Crystal, Symmetry, Functional, Result
tetragonal dinickel boride (Ni2B), I4/mcm, SevenNet-0 (machine-learned potential), unit cell volume (12 atoms) 105.4 Å³; volume per atom 8.780 Å³
Fe4Co, Fmmm, DFT-PBE, volume of the conventional unit cell (Z = 4) 229.6 Å³; volume per atom 11.48 Å³
cubic FeMgSrH6, F-43m, DFT-PBEsol, volume of the conventional unit cell (Z = 4) 328.3 Å³; volume per atom 9.119 Å³
monoclinic ThNa4S4, C2/m, r²SCAN+rVV10, unit cell volume 472.9 Å³; number of atoms in the cell 18